DFT results

- Bi2B9S9 (P-3m1), treated as non-magnetic: r2SCAN+rVV10 atomic volume 17.3 Å3/atom